Computed values

According to r2SCAN with HSE06 band edges, La on Sr's site in SrMgF4 (Cmc21) (in the growth that favours it most) (remark: further charges may be stable) has a ΔHf (EF = E_VBM + Eg/2) of -2.44 eV.
At the r2SCAN with HSE06 band edges level, beryllium replacing aluminum in 2H-silver aluminate (in equilibrium with the phases into which the crystal would decompose) (remark: further charges may be stable) shows a ΔHf (EF = E_VBM + Eg/2) of 1.98 eV.